Calculated properties

Task: estimate the HSE12s result for LaAgZnAs2 [#156].
Answer: theoretical band gap 0.7 eV

Q: What does r2SCAN+rVV10 give for amorphous Zr69Si26Hf5 oxide (remark: a learned potential made the glass)?
A: The harmonic heat capacity (500 K) is 0.582 J/(g K) and the harmonic heat capacity (600 K) is 0.606 J/(g K).

Q: What does HSE06 give for Pb3MoO6 [#12] (-3% biaxial strain in the (001) plane)?
A: The longest distance from O to its first shell of neighbours is 1.943 Å and the strain normal to the (001) plane is 3.420 %.

Q: What does r2SCAN+rVV10 give for Zr4CTe5 [#12]?
A: The plasma frequency is 2.53 eV, the rms Fermi velocity is 3.36 ×10⁵ m/s, the resistivity times mean free path is 27.6 ×10⁻¹⁶ Ω m², the lowest plasma frequency is 1.57 eV, the highest plasma frequency is 3.47 eV and the resistivity times mean free path along best axis is 15.6 ×10⁻¹⁶ Ω m².

Q: What does r²SCAN give for CaLaNiPd [#38]?
A: The states at the Fermi level per eV per atom of its element (Ca 3d) is 0.32, the states at the Fermi level per eV per atom of its element (La 5d) is 0.78, the states at the Fermi level per eV per atom of its element (La 4f) is 0.075, the states at the Fermi level per eV per atom of its element (Ni 3d) is 0.29 and the states at the Fermi level per eV per atom of its element (Pd 4d) is 0.095.

Task: estimate the r2SCAN shifted to the HSE06 gap result for Sr4Nb2O9 [#1].
Answer: refractive index at long wavelengths 2.02, electronic permittivity 4.08, refractive index at 589 nm 2.07, birefringence at long wavelengths 0.049, birefringence at 589 nm 0.053 and Abbe number 28

Q: What does r2SCAN+rVV10 with HSE06 band edges give for a LaOCl/phosphorene heterobilayer?
A: The electron barrier from the lower sheet into the upper is 1.67 eV.

Q: What does r²SCAN give for ZnAlAsS [#160] (+3% biaxial strain in the (10-10) plane)?
A: The energy relative to the unstrained cell is 16.97 meV/atom and the mean in-plane stress, positive in tension is 4.128 GPa.

Q: What does r²SCAN give for Sr2Pd3CuZn4 [#115]?
A: The mean Bader charge (Sr) is 1.41 e, the mean Bader charge (Pd) is -0.93 e, the mean Bader charge (Cu) is -0.32 e and the mean Bader charge (Zn) is 0.07 e.

Q: What does r²SCAN give for CuAuAl4 [#123]?
A: The interband ε2 (0.5 eV) is 60, the interband ε2 (0.75 eV) is 44, the interband ε2 (1 eV) is 18, the interband ε2 (1.25 eV) is 7.6, the interband ε2 (1.5 eV) is 4.5 and the interband ε2 (2 eV) is 4.5.

Task: estimate the r2SCAN+rVV10 result for a-AlBSiOxNy (Al:B:Si = 57:29:14, O:N = 64:36) (remark: a learned potential made the glass).
Answer: density 2.729 g/cm³, Young's modulus 138.468 GPa, mean coordination of the cations 3.874, mean bond length 1.718 Å and formation energy -2.271 eV/atom

Q: What does PBEsol give for RbCuAg2Se2 [#12]?
A: The theoretical smallest direct gap is 1.718 eV.

Q: What does r²SCAN give for Cs2Ac2PuO6 [#12]?
A: The hole mass (along b) is 21 m_e and the hole mass (at 16° from [10−1]) is 32 m_e.

Q: What does Boltzmann equation in r2SCAN give for Cd3BeS4 [#121]?
A: The share of the lattice thermal conductivity that is tunnelling between modes at 300 K by the Boltzmann equation in r2SCAN is 1.41 %, the ratio of the best direction's lattice thermal conductivity to the worst's at 300 K by the Boltzmann equation in r2SCAN is 1.14, the lattice thermal conductivity in its worst direction at 300 K by the Boltzmann equation in r2SCAN is 5.89 W/(m K), the mean width of the phonons, as a share of their frequency, at 300 K by the Boltzmann equation in r2SCAN is 1.29 % and the mean lattice thermal conductivity in r2SCAN at 300 K is 6.44 W/(m K).

Q: What does r2SCAN+rVV10 give for Ba4PtSeBr2 [#10]?
A: The magnetisation is 0.064 T and the spin polarisation at Fermi level is 45 %.

Q: What does HSE06 give for Sr2InIrO6 [#12]?
A: The theoretical least direct gap is 1.42 eV.

Task: estimate the r2SCAN+U result for FeHPO4 [Pnma].
Answer: field gradient Vzz (Fe) 7.50 ×10²¹ V/m², field gradient's asymmetry (Fe) 0.45, field gradient Vzz (H) 0.39 ×10²¹ V/m², field gradient's asymmetry (H) 0.96, quadrupole coupling size (H) 0.027 MHz and highest NQR line (H) 0.027 MHz

Q: What does MACE-MPA-0 (machine-learned potential) give for Ca2Cr2O5 [#123] (remark: not the ground state)?
A: The elastic constant C44 is 36.05 GPa, the Poisson's ratio (Hill average) is 0.334, the longitudinal speed of sound in a polycrystal is 7.043 km/s, the transverse speed of sound in a polycrystal is 3.519 km/s and the elastic Debye temperature is 507.6 K.

Task: estimate the r2SCAN with HSE06's shift result for a-As0.16Te0.1Se0.48S0.26 (remark: a learned potential made the glass).
Answer: refractive index at 1550 nm 2.771

Task: estimate the MACE-MPA-0 (machine-learned potential) result for Ca4Pt3Ag [#166].
Answer: lowest optical phonon at the zone centre (negative if imaginary) 48.30 cm⁻¹

Task: estimate the r²SCAN result for Fe13Ge2 [#2].
Answer: states at the Fermi level 0.51 per eV per atom

Task: estimate the LDA result for Hg2BeSTe2 [#119].
Answer: volume 26 Å³ per atom

Q: What does r²SCAN give for RaPtTeO6 [P312]?
A: The nearest neighbours (Te–O) is 1.95 Å, the nearest neighbours (Pt–O) is 2.02 Å and the nearest neighbours (Ra–O) is 2.75 Å.

Task: estimate the r²SCAN result for Ag3ZnAl3 [R3m].
Answer: mean Bader basin volume (Ag) 23.1 Å³, mean Bader basin volume (Zn) 18.4 Å³ and mean Bader basin volume (Al) 10.7 Å³

Q: What does r²SCAN give for Sc4SiPTe2 [#10]?
A: The states at Fermi level with spin-orbit coupling is 0.33 per eV per atom.

Q: What does r2SCAN+rVV10 give for K2TlPbCl6 [#14]?
A: The field gradient Vzz (Pb) is 2.11 ×10²¹ V/m² and the field gradient's asymmetry (Pb) is 0.86.

Task: estimate the r2SCAN+rVV10 result for Cs2LiTlCl6 [#225].
Answer: mean Bader basin volume (Cs) 35.8 Å³, mean Bader basin volume (Li) 3.8 Å³, mean Bader basin volume (Tl) 17.2 Å³ and mean Bader basin volume (Cl) 30.5 Å³

Q: What does r2SCAN+rVV10 with HSE06 band edges give for vanadium on the Cd site in Cd3BeSe4 [#215] (in the growth that favours it most)?
A: The formation energy with Fermi level in mid gap is 0.79 eV.

Q: What does r²SCAN give for SrAgHg2F8 [#119]?
A: The effective density of valence states at 300 K is 1.4e+21 per cm³, the distance to the next valence band of its spin is 0.00 eV and the distance to the valence top of the other spin is 0.28 eV.

Task: estimate the r2SCAN + SOC result for Sn2TeSe6 [C2/m].
Answer: valence spin splitting 0.00 meV, valence spin splitting coefficient α 0.00 eV Å, conduction spin splitting 0.00 meV and conduction spin splitting coefficient α 0.00 eV Å

Task: estimate the r2SCAN with HSE06 band edges result for interstitial Ca in Ca4P6O19 [#2] (in the growth that favours it most) (remark: further charges may be stable).
Answer: formation energy with Fermi level in mid gap 2.56 eV

Q: What does r2SCAN+rVV10 give for the (0001) facet of Ba2Ni2Cu [#166] (outermost layer Ba, subsurface Ni)?
A: The cleavage energy is 39.8 meV/Å² and the tensile surface stress averaged over directions is -0.3 N/m.